Calculated properties

Task: estimate the r2SCAN+SOC result for palladium diantimonide [Pa-3, no. 205] (remark: The undoped crystal's own electrons and holes change the coefficient by 10 μV/K or more up to 10²¹ per cm³ at 300 K, up to 10²¹ at 600 K and up to 10²¹ at 900 K, and the second set's often at heavier doping and lower temperature too. Those values hang on the overlap, and on giving electrons and holes the same relaxation time. HSE06 gives these bands no gap).
Answer: S_undoped(300 K) 21 uV/K, S_undoped(600 K) 28 uV/K and S_undoped(900 K) 25 uV/K

Q: What does r2SCAN+SOC give for S2SeSn3 [P-3m1, no. 164] (remark: The undoped crystal's own electrons and holes change the coefficient by 10 μV/K or more up to 10¹⁹ per cm³ at 300 K, up to 10²⁰ at 600 K and up to 10²⁰ at 900 K, and the second set's often at heavier doping and lower temperature too. Those values, of which some even have their sign reversed, hang on the gap, and on giving electrons and holes the same relaxation time. r2SCAN usually makes a gap too narrow. HSE06 gives these bands a gap of 0.16 eV)?
A: The S_undoped(600 K) is -34 uV/K and the S_undoped(900 K) is -17 uV/K.

Task: estimate the r2SCAN+SOC result for CuHg2BS4 [I-4] (remark: The undoped crystal's own electrons and holes change the coefficient by 10 μV/K or more up to 10¹⁹ per cm³ at 600 K and up to 10²⁰ at 900 K, and the second set's often at heavier doping and lower temperature too. Those values, of which some even have their sign reversed, hang on the gap, and on giving electrons and holes the same relaxation time. r2SCAN usually makes a gap too narrow. HSE06 gives these bands a gap of 1.27 eV).
Answer: S_undoped(300 K) -577 uV/K, S_undoped(600 K) -275 uV/K and S_undoped(900 K) -195 uV/K

Task: estimate the r2SCAN+SOC result for Cu2RbTaTe4 [Ama2, no. 40] (remark: The undoped crystal's own electrons and holes change the coefficient by 10 μV/K or more up to 10¹⁸ per cm³ at 900 K, and the second set's often at heavier doping and lower temperature too. Those values hang on the gap, and on giving electrons and holes the same relaxation time. r2SCAN usually makes a gap too narrow. HSE06 gives these bands a gap of 1.70 eV).
Answer: intrinsic Saa(900 K) 543 uV/K, Sb (undoped, 900 K) 377 uV/K and intrinsic c-axis thermopower at 900 K 109 uV/K

Q: What does r2SCAN+SOC give for Ag2AsPSe4 [P1, no. 1]?
A: The S_undoped(900 K) is -217 uV/K.

Q: What does r2SCAN+SOC give for Ag2BaS3SeSi [P1, no. 1]?
A: The Seebeck coefficient S of the undoped material in its most conductive direction at 600 K is -335 uV/K, the Seebeck coefficient S of the undoped material in its most conductive direction at 900 K is -214 uV/K, the Seebeck coeff. (intrinsic, 2nd most conductive direction, 600 K) is -224 uV/K, the Seebeck coeff. (intrinsic, 2nd most conductive direction, 900 K) is -145 uV/K, the thermoelectric power of the undoped crystal along its least conducting principal axis at 600 K is -206 uV/K and the thermoelectric power of the undoped crystal along its least conducting principal axis at 900 K is -141 uV/K.

Task: estimate the r2SCAN+SOC result for Ag2Ge2Sr [I4/mmm, no. 139] (remark: The undoped crystal's own electrons and holes change the coefficient by 10 μV/K or more up to 10²⁰ per cm³ at 300 K, up to 10²¹ at 600 K and up to 10²¹ at 900 K, and the second set's often at heavier doping and lower temperature too. Those values hang on the overlap, and on giving electrons and holes the same relaxation time. r2SCAN can close a real gap).
Answer: S_undoped(300 K) 2 uV/K, S_undoped(600 K) 3 uV/K and S_undoped(900 K) 5 uV/K

Q: What does r2SCAN+SOC give for hafnium trisulphide [P2_1/m, no. 11]?
A: The S_undoped(900 K) is -327 uV/K.

Q: What does r2SCAN+SOC give for CuIn4S8Sb [R3m, no. 160] (remark: The undoped crystal's own electrons and holes change the coefficient by 10 μV/K or more up to 10²⁰ per cm³ at 300 K, up to 10²⁰ at 600 K and up to 10²¹ at 900 K, and the second set's often at heavier doping and lower temperature too. Those values, of which some even have their sign reversed, hang on the gap, and on giving electrons and holes the same relaxation time. r2SCAN usually makes a gap too narrow. HSE06 gives these bands a gap of 0.36 eV)?
A: The intrinsic Saa(300 K) is -30 uV/K, the intrinsic Saa(600 K) is -37 uV/K, the intrinsic Saa(900 K) is -45 uV/K, the intrinsic c-axis thermopower at room temperature is -37 uV/K, the intrinsic c-axis thermopower at 600 K is -46 uV/K and the intrinsic c-axis thermopower at 900 K is -56 uV/K.

Task: estimate the r2SCAN+SOC result for As2Se2Te [R3m, no. 160] (remark: The undoped crystal's own electrons and holes change the coefficient by 10 μV/K or more up to 10¹⁸ per cm³ at 600 K and up to 10¹⁹ at 900 K, and the second set's often at heavier doping and lower temperature too. Those values, of which some even have their sign reversed, hang on the gap, and on giving electrons and holes the same relaxation time. r2SCAN usually makes a gap too narrow. HSE06 gives these bands a gap of 0.69 eV).
Answer: intrinsic Saa(300 K) -288 uV/K, intrinsic Saa(600 K) -172 uV/K, intrinsic Saa(900 K) -124 uV/K, intrinsic c-axis thermopower at room temperature 523 uV/K, intrinsic c-axis thermopower at 600 K 270 uV/K and intrinsic c-axis thermopower at 900 K 142 uV/K

Q: What does r2SCAN+SOC give for Cu2CdSnTe2S2 [Fmm2] (remark: The undoped crystal's own electrons and holes change the coefficient by 10 μV/K or more up to 10¹⁹ per cm³ at 300 K, up to 10²⁰ at 600 K and up to 10²⁰ at 900 K, and the second set's often at heavier doping and lower temperature too. Those values, of which some even have their sign reversed, hang on the gap, and on giving electrons and holes the same relaxation time. r2SCAN usually makes a gap too narrow. HSE06 gives these bands a gap of 0.53 eV)?
A: The intrinsic Saa(300 K) is 19 uV/K, the intrinsic Saa(600 K) is 47 uV/K, the intrinsic Saa(900 K) is 57 uV/K, the Sb (undoped, 300 K) is -217 uV/K, the Sb (undoped, 600 K) is -188 uV/K and the Sb (undoped, 900 K) is -162 uV/K.

Task: estimate the HSE06+SOC result for copper tungsten selenide [I-42m, no. 121].
Answer: S_undoped(900 K) 578 uV/K

Q: What does r2SCAN+SOC give for stibnite Sb2S3 [Pnma]?
A: The S_undoped(900 K) is -431 uV/K.

Task: estimate the HSE06+SOC result for BiZnO3 [R3].
Answer: S_undoped(900 K) -441 uV/K

Q: What does HSE06+SOC give for Sr4SnTe5 [I4/mmm]?
A: The intrinsic Saa(600 K) is 14 uV/K and the intrinsic Saa(900 K) is -20 uV/K.

Task: estimate the HSE06+SOC result for Ba2N2Zn [I4/mmm, no. 139].
Answer: S_undoped(600 K) -272 uV/K and S_undoped(900 K) -208 uV/K

Task: estimate the r2SCAN+SOC result for N3Sr2V [Cmce, no. 64].
Answer: intrinsic Saa(900 K) -382 uV/K and Sb (undoped, 900 K) 377 uV/K

Task: estimate the r2SCAN+SOC result for CuH [P63mc] (remark: The undoped crystal's own electrons and holes change the coefficient by 10 μV/K or more up to 10¹⁸ per cm³ at 600 K and up to 10¹⁹ at 900 K, and the second set's often at heavier doping and lower temperature too. Those values hang on the gap, and on giving electrons and holes the same relaxation time. r2SCAN usually makes a gap too narrow. HSE06 gives these bands a gap of 1.46 eV).
Answer: S_undoped(600 K) -70 uV/K and S_undoped(900 K) -47 uV/K

Q: What does r2SCAN+SOC give for As4Hg2SiSn [I-4, no. 82] (remark: The undoped crystal's own electrons and holes change the coefficient by 10 μV/K or more up to 10¹⁹ per cm³ at 300 K, up to 10²⁰ at 600 K and up to 10²⁰ at 900 K, and the second set's often at heavier doping and lower temperature too. Those values, of which some even have their sign reversed, hang on the gap, and on giving electrons and holes the same relaxation time. r2SCAN usually makes a gap too narrow)?
A: The intrinsic Saa(300 K) is -56 uV/K, the intrinsic Saa(600 K) is -47 uV/K, the intrinsic Saa(900 K) is -43 uV/K, the intrinsic c-axis thermopower at room temperature is -58 uV/K, the intrinsic c-axis thermopower at 600 K is -37 uV/K and the intrinsic c-axis thermopower at 900 K is -27 uV/K.

Task: estimate the HSE06+SOC result for Bi4Mg5Sr [P-3m1, no. 164].
Answer: intrinsic Saa(600 K) -157 uV/K, intrinsic Saa(900 K) -136 uV/K, intrinsic c-axis thermopower at room temperature 81 uV/K, intrinsic c-axis thermopower at 600 K 72 uV/K and intrinsic c-axis thermopower at 900 K 77 uV/K

Q: What does r2SCAN+SOC give for SiSrZn [P6_3/mmc, no. 194] (remark: The undoped crystal's own electrons and holes change the coefficient by 10 μV/K or more up to 10²⁰ per cm³ at 300 K, up to 10²⁰ at 600 K and up to 10²¹ at 900 K, and the second set's often at heavier doping and lower temperature too. Those values, of which some even have their sign reversed, hang on the overlap, and on giving electrons and holes the same relaxation time. r2SCAN can close a real gap. HSE06 gives these bands no gap)?
A: The intrinsic c-axis thermopower at 600 K is -84 uV/K and the intrinsic c-axis thermopower at 900 K is -110 uV/K.

Q: What does r2SCAN+SOC give for Ba2S6TiZr [R-3m, no. 166] (remark: The undoped crystal's own electrons and holes change the coefficient by 10 μV/K or more up to 10¹⁸ per cm³ at 300 K, up to 10¹⁹ at 600 K and up to 10²⁰ at 900 K, and the second set's often at heavier doping and lower temperature too. Those values, of which some even have their sign reversed, hang on the gap, and on giving electrons and holes the same relaxation time. r2SCAN usually makes a gap too narrow. HSE06 gives these bands a gap of 0.64 eV)?
A: The S_undoped(300 K) is -140 uV/K, the S_undoped(600 K) is -82 uV/K and the S_undoped(900 K) is -57 uV/K.

Task: estimate the r2SCAN+SOC result for orthorhombic As2BaZn2 (remark: The undoped crystal's own electrons and holes change the coefficient by 10 μV/K or more up to 10¹⁸ per cm³ at 600 K and up to 10¹⁹ at 900 K, and the second set's often at heavier doping and lower temperature too. Those values, of which some even have their sign reversed, hang on the gap, and on giving electrons and holes the same relaxation time. r2SCAN usually makes a gap too narrow. HSE06 gives these bands a gap of 0.72 eV).
Answer: intrinsic Saa(300 K) 546 uV/K, intrinsic Saa(600 K) 238 uV/K, intrinsic Saa(900 K) 169 uV/K, Sb (undoped, 600 K) -401 uV/K and Sb (undoped, 900 K) -303 uV/K

Task: estimate the r2SCAN+SOC result for Cu2MgSe2 [R-3m, no. 166] (remark: The undoped crystal's own electrons and holes change the coefficient by 10 μV/K or more up to 10¹⁸ per cm³ at 600 K and up to 10¹⁹ at 900 K, and the second set's often at heavier doping and lower temperature too. Those values, of which some even have their sign reversed, hang on the gap, and on giving electrons and holes the same relaxation time. r2SCAN usually makes a gap too narrow. HSE06 gives these bands a gap of 1.27 eV).
Answer: S_undoped(600 K) -436 uV/K and S_undoped(900 K) -274 uV/K

Q: What does HSE06+SOC give for Ag2SnSeS2 [Cmc21]?
A: The intrinsic Saa(600 K) is -784 uV/K, the intrinsic Saa(900 K) is -530 uV/K, the Sb (undoped, 600 K) is -589 uV/K, the Sb (undoped, 900 K) is -390 uV/K, the intrinsic c-axis thermopower at 600 K is -578 uV/K and the intrinsic c-axis thermopower at 900 K is -375 uV/K.

Q: What does r2SCAN+SOC give for PRhSb [P2_1/c, no. 14] (remark: The undoped crystal's own electrons and holes change the coefficient by 10 μV/K or more up to 10¹⁸ per cm³ at 600 K and up to 10¹⁹ at 900 K, and the second set's often at heavier doping and lower temperature too. Those values hang on the gap, and on giving electrons and holes the same relaxation time. r2SCAN usually makes a gap too narrow. HSE06 gives these bands a gap of 0.71 eV)?
A: The S_undoped(300 K) is 286 uV/K, the S_undoped(600 K) is 170 uV/K and the S_undoped(900 K) is 121 uV/K.

Task: estimate the HSE06+SOC result for In2S2Te2Zn [P1, no. 1].
Answer: Seebeck coefficient S of the undoped material in its most conductive direction at 900 K -224 uV/K, Seebeck coeff. (intrinsic, 2nd most conductive direction, 900 K) -746 uV/K and thermoelectric power of the undoped crystal along its least conducting principal axis at 900 K -846 uV/K

Q: What does HSE06+SOC give for silver gallium ditelluride [I-42d, no. 122]?
A: The intrinsic Saa(600 K) is -553 uV/K, the intrinsic Saa(900 K) is -345 uV/K, the intrinsic c-axis thermopower at 600 K is -503 uV/K and the intrinsic c-axis thermopower at 900 K is -339 uV/K.

Q: What does HSE06 give for CuSnTm [P6_3/mmc, no. 194]?
A: The intrinsic Saa(300 K) is -4 uV/K, the intrinsic Saa(600 K) is -8 uV/K, the intrinsic Saa(900 K) is -12 uV/K, the intrinsic c-axis thermopower at room temperature is 8 uV/K, the intrinsic c-axis thermopower at 600 K is 13 uV/K and the intrinsic c-axis thermopower at 900 K is 17 uV/K.

Task: estimate the r2SCAN+SOC result for Bi4Te5S [Cm] (remark: The undoped crystal's own electrons and holes change the coefficient by 10 μV/K or more up to 10¹⁹ per cm³ at 300 K, up to 10²⁰ at 600 K and up to 10²⁰ at 900 K, and the second set's often at heavier doping and lower temperature too. Those values, of which some even have their sign reversed, hang on the gap, and on giving electrons and holes the same relaxation time. r2SCAN usually makes a gap too narrow. HSE06 gives these bands a gap of 0.04 eV).
Answer: Seebeck coefficient S of the undoped material in its most conductive direction at room temperature -25 uV/K, Seebeck coefficient S of the undoped material in its most conductive direction at 600 K -19 uV/K, Seebeck coefficient S of the undoped material in its most conductive direction at 900 K -20 uV/K, Seebeck coeff. (intrinsic, 2nd most conductive direction, 300 K) -24 uV/K, Seebeck coeff. (intrinsic, 2nd most conductive direction, 600 K) -31 uV/K and Seebeck coeff. (intrinsic, 2nd most conductive direction, 900 K) -34 uV/K

Q: What does HSE06+SOC give for AsBi3S3 [P2_1/m, no. 11]?
A: The Seebeck coefficient S of the undoped material in its most conductive direction at room temperature is 37 uV/K, the Seebeck coefficient S of the undoped material in its most conductive direction at 600 K is 22 uV/K, the Seebeck coefficient S of the undoped material in its most conductive direction at 900 K is -4 uV/K, the Seebeck coeff. (intrinsic, 2nd most conductive direction, 300 K) is 27 uV/K, the Seebeck coeff. (intrinsic, 2nd most conductive direction, 600 K) is 42 uV/K and the Seebeck coeff. (intrinsic, 2nd most conductive direction, 900 K) is 33 uV/K.

Q: What does HSE06 give for rock-salt PrN [Fm-3m]?
A: The S_undoped(300 K) is -398 uV/K, the S_undoped(600 K) is -166 uV/K and the S_undoped(900 K) is -90 uV/K.